Simulation summary

We ran r²SCAN+rVV10 on thortveitite-type magnesium diarsenate [C2/m] and found that its magnetic moment is 0.00 μB per formula unit.
When Au2ThSi2 [I4/mmm] is calculated with r²SCAN, the total spin moment is 0.00 μB per formula unit.
When Ir2CoCr2B4 [Cmmm] is calculated with r²SCAN, the magnetic moment per formula unit is 0.00 μB.
We ran r²SCAN+rVV10 on Al2Be2S5 [C2/c] and found that its magnetic moment is 0.00 μB/formula unit.